Computed values

| Compound | Functional | Remark | Result |
|---|---|---|---|
| magnesium on top of amorphous hafnium oxide | r2SCAN with HSE06 band edges | a learned potential made the glass; doubtful | hole Schottky barrier 4.643 eV |
| crystalline W3Pt on top of amorphous alumina, with 4.5 O/nm² at the interface | r2SCAN with HSE06 band edges | a learned potential made the glass; doubtful | hole Schottky barrier 3.817 eV |
| crystalline Hf3AlC4 on top of amorphous zirconia | r2SCAN with HSE06 band edges | a learned potential made the glass; doubtful | hole Schottky barrier 3.162 eV |
| amorphous Dy0.9Al0.1O0.91N0.39/gallium nitride gate stack | r2SCAN with hybrid band edges | a learned potential made the glass; 4f levels left out | valence-band offset ΔEv (barrier for holes) -0.464 eV |
| amorphous Al0.5Be0.5O1.07N0.12/gallium nitride gate stack | r2SCAN with hybrid band edges | a learned potential made the glass | valence-band offset ΔEv (barrier for holes) 1.38 eV |
| amorphous Hf0.8Mg0.2O1.1N0.47/4H-SiC gate stack | r2SCAN with hybrid band edges | a learned potential made the glass | valence-band offset ΔEv (barrier for holes) 1.061 eV |
| crystalline Ir3W on top of amorphous hafnium oxide, with 7 O/nm² at the interface | r2SCAN with HSE06 band edges | a learned potential made the glass; doubtful | hole Schottky barrier 2.32 eV |
| amorphous Sn0.8Hf0.2O2 on 4H-SiC | r2SCAN with hybrid band edges | a learned potential made the glass | valence-band offset ΔEv (barrier for holes) 2.307 eV |
| Zr on Ga2AsSb(110) | r2SCAN with HSE06 band edges | this method failed a lab check: a barrier's change between two contacts on one III–V crystal; this method failed a lab check: a barrier's change between two nitrides or other such compounds on Si or Ge | hole Schottky barrier 0.34 eV |
| monolayer lead iodide in contact with rhenium(10-10) | r2SCAN+rVV10 with HSE06 band edges | this method failed a lab check: a barrier's change between two contacts, against spectra | hole Schottky barrier 2.746 eV |
| Ba3Ag on top of amorphous zirconia | r2SCAN with HSE06 band edges | a learned potential made the glass; doubtful | hole Schottky barrier 4.40 eV |
| largely disordered IrY on top of amorphous alumina, with 2 O/nm² at the interface | r2SCAN with HSE06 band edges | a learned potential made the glass; doubtful | hole Schottky barrier 4.97 eV |
| crystalline Cr3Ni on amorphous ZrO2 with 2 O/nm² between them | r2SCAN with HSE06 band edges | a learned potential made the glass; doubtful | hole Schottky barrier 3.796 eV |
| amorphous Tb2Zr2O7/gallium nitride gate stack | r2SCAN with hybrid band edges | a learned potential made the glass; 4f levels left out | valence-band offset ΔEv (barrier for holes) 1.142 eV |
| crystalline Rh3Cr on top of amorphous hafnium oxide, with 7 O/nm² at the interface | r2SCAN with HSE06 band edges | a learned potential made the glass; doubtful | hole Schottky barrier 2.556 eV |
| trinickel diselenide (10-11) on PZT 50/50 (110) [perovskite (100)] | r2SCAN+rVV10 with HSE06 band edges | this method failed a lab check: a barrier's change between two metals on one substrate | hole Schottky barrier 2.34 eV |
| Pb3Ir on top of amorphous silica | r2SCAN with HSE06 band edges | a learned potential made the glass; doubtful | hole Schottky barrier 5.29 eV |
| Al3Mg on top of amorphous silica | r2SCAN with HSE06 band edges | a learned potential made the glass; doubtful | hole Schottky barrier 5.768 eV |
| chromium monoboride (010) on bismuth disulfide (10-1) | r2SCAN+rVV10 with HSE06 band edges | this method failed a lab check: a barrier's change between two metals on one substrate | hole Schottky barrier 1.03 eV |
| Ir3Nb on amorphous Al2O3 | r2SCAN with HSE06 band edges | a learned potential made the glass; doubtful | hole Schottky barrier 3.931 eV |
| monolayer bismuth oxybromide in contact with palladium(111) | r2SCAN+rVV10 with HSE06 band edges | this method failed a lab check: a barrier's change between two contacts, against spectra | hole Schottky barrier 3.30 eV |
| crystalline HfRe on amorphous ZrO2 with 7 O/nm² between them | r2SCAN with HSE06 band edges | a learned potential made the glass; doubtful | hole Schottky barrier 4.101 eV |
| amorphous Al0.9Mg0.1O1.45/gallium nitride gate stack | r2SCAN with hybrid band edges | a learned potential made the glass | valence-band offset ΔEv (barrier for holes) 1.58 eV |
| crystalline Nb3Tc on top of amorphous alumina, with 7 O/nm² at the interface | r2SCAN with HSE06 band edges | a learned potential made the glass; doubtful | hole Schottky barrier 3.837 eV |